DFT results

Within r²SCAN, copper manganese gallium selenide (CuMnGaSe₃) (Cm, No. 8) (T/K = 300) is found to have an a-axis κph within one 100 nm crystallite of 2.4 W/(m·K), a lattice contribution to the thermal conductivity along b within one grain of size 100 nm of 3.4 W/(m·K) and a κL along c in a single 100 nm grain of 2.4 W/(m·K). yttrium aluminum oxide (YAl₃O₆) (C2/c, No. 15) (T/K = 600) was studied in r²SCAN, where its a-axis κph within one 100 nm crystallite equals 3.4 W/(m·K), its lattice contribution to the thermal conductivity along b within one grain of size 100 nm equals 3.3 W/(m·K) and its κL along c in a single 100 nm grain equals 4.5 W/(m·K). yttrium iridium oxide (Y₆IrO₁₂) (R3̄, No. 148) (T/K = 600) was studied in r²SCAN, where its a-axis κph within one 100 nm crystallite equals 2.2 W/(m·K), its lattice contribution to the thermal conductivity along b within one grain of size 100 nm equals 2.2 W/(m·K) and its κL along c in a single 100 nm grain equals 2.6 W/(m·K). Within r²SCAN+rVV10, zinc beryllium telluride (ZnBeTe₂) (Pmn2₁, No. 31) (T/K = 300) is found to have an a-axis κph within one 100 nm crystallite of 8.2 W/(m·K), a lattice contribution to the thermal conductivity along b within one grain of size 100 nm of 6.0 W/(m·K) and a κL along c in a single 100 nm grain of 5.9 W/(m·K). ZnAl10O16 (R3m) (at 600 K) was studied in r²SCAN, where its a-axis κph within one 100 nm crystallite equals 7.8 W/(m·K), its lattice contribution to the thermal conductivity along b within one grain of size 100 nm equals 7.8 W/(m·K) and its κL along c in a single 100 nm grain equals 5.5 W/(m·K). Within r²SCAN+U, manganese vanadium oxide (MnV₂O₅) (Cmcm, No. 63) (T/K = 600) is found to have an a-axis κph within one 100 nm crystallite of 3.7 W/(m·K), a lattice contribution to the thermal conductivity along b within one grain of size 100 nm of 3.6 W/(m·K) and a κL along c in a single 100 nm grain of 3.8 W/(m·K). BaAgAuSnSe₄ (C2, No. 5) (T/K = 300) was studied in r²SCAN+rVV10, where its a-axis κph within one 100 nm crystallite equals 0.57 W/(m·K), its lattice contribution to the thermal conductivity along b within one grain of size 100 nm equals 0.43 W/(m·K) and its κL along c in a single 100 nm grain equals 0.74 W/(m·K). Within r²SCAN, gallium aluminum oxide (GaAlO₂) (R3̄m, No. 166) (T/K = 600) (remark: These force constants put the top of the spectrum at 736 cm⁻¹, where frozen waves give 822, so the fit is doubtful) is found to have an a-axis κph within one 100 nm crystallite of 16 W/(m·K), a lattice contribution to the thermal conductivity along b within one grain of size 100 nm of 16 W/(m·K) and a κL along c in a single 100 nm grain of 4.0 W/(m·K). Within r²SCAN+rVV10, magnesium mercury cadmium selenide (Mg₂HgCdSe₄) (I4̄2m, No. 121) (T/K = 300) is found to have an a-axis κph within one 100 nm crystallite of 1.6 W/(m·K), a lattice contribution to the thermal conductivity along b within one grain of size 100 nm of 1.6 W/(m·K) and a κL along c in a single 100 nm grain of 0.73 W/(m·K). Cu₂HgGeSe₂S₂ (C2, No. 5) (T/K = 300) was studied in r²SCAN, where its a-axis κph within one 100 nm crystallite equals 0.81 W/(m·K), its lattice contribution to the thermal conductivity along b within one grain of size 100 nm equals 0.90 W/(m·K) and its κL along c in a single 100 nm grain equals 0.98 W/(m·K). rubidium scandium hafnium selenide (Rb₃Sc₃HfSe₈) (R3̄m, No. 166) (T/K = 600) was studied in r²SCAN+rVV10, where its a-axis κph within one 100 nm crystallite equals 1.0 W/(m·K), its lattice contribution to the thermal conductivity along b within one grain of size 100 nm equals 1.0 W/(m·K) and its κL along c in a single 100 nm grain equals 0.56 W/(m·K). Within r²SCAN+rVV10, cesium nickel selenide (Cs₂Ni₃Se₄) (Fmmm, No. 69) (T/K = 300) is found to have an a-axis κph within one 100 nm crystallite of 2.5 W/(m·K), a lattice contribution to the thermal conductivity along b within one grain of size 100 nm of 2.3 W/(m·K) and a κL along c in a single 100 nm grain of 0.40 W/(m·K). SrCaZn2F8 (I-4) (at 300 K) was studied in r²SCAN, where its a-axis κph within one 100 nm crystallite equals 1.6 W/(m·K), its lattice contribution to the thermal conductivity along b within one grain of size 100 nm equals 1.6 W/(m·K) and its κL along c in a single 100 nm grain equals 1.2 W/(m·K). Within r²SCAN, AlSiP (R3m, No. 160) (T/K = 300) is found to have an a-axis κph within one 100 nm crystallite of 33 W/(m·K), a lattice contribution to the thermal conductivity along b within one grain of size 100 nm of 33 W/(m·K) and a κL along c in a single 100 nm grain of 23 W/(m·K). strontium scandium gallium sulfide (Sr₂ScGaS₅) (Cmc2₁, No. 36) (T/K = 600) was studied in r²SCAN, where its a-axis κph within one 100 nm crystallite equals 2.0 W/(m·K), its lattice contribution to the thermal conductivity along b within one grain of size 100 nm equals 0.65 W/(m·K) and its κL along c in a single 100 nm grain equals 0.77 W/(m·K). Within r²SCAN+U, magnesium manganese indium oxide (MgMnInO₄) (P4₁22, No. 91) (T/K = 600) is found to have an a-axis κph within one 100 nm crystallite of 5.2 W/(m·K), a lattice contribution to the thermal conductivity along b within one grain of size 100 nm of 5.2 W/(m·K) and a κL along c in a single 100 nm grain of 3.8 W/(m·K).